First-principles data

According to r²SCAN with the gap of HSE06, with independent particles, SrBi$_2$Ta$_2$O$_9$ (strontium bismuth tantalate) (I4/mmm, No. 139) has a film extinction coefficient at 532 nm of 0.00 and an optical constant n of the film at a wavelength of 532 nm of 2.32.